Calculated properties

We ran r2SCAN on BaZnGa in Cmce and found that its wavelength of the reflectance dip is 490 nm and its R at the reflectance dip is 37 %.